Computed values

| Crystal | Space group | Functional | Magnetic moment [μB per formula unit] |
|---|---|---|---|
| In<sub>4</sub>As<sub>3</sub>P | Pmm2 | r2SCAN+rVV10 | 0.00 |